- Mg3BN3 (P4/mmm): DFT-r2SCAN average linear thermal expansion coefficient at 1000 K 14.1 ppm/°C